Formula	Space group	Functional	Result
Cd5Mg2Te7	R3m	MACE-MPA-0 (machine-learned potential)	conventional cell volume (hexagonal axes, Z = 3) 1520 Å³
AsGa<sub>4</sub>Sb<sub>3</sub>	P-43m	PBE	conventional cell volume 227.2 Å³; number of formula units Z 1